| compound | space group | method | quadrupole coupling size (Mg) [MHz] | highest NQR line (Mg) [MHz] |
|---|---|---|---|---|
| Sc2Mg2CuAgAu2 | No. 115 | DFT-r2SCAN | 0.237 | 0.070 |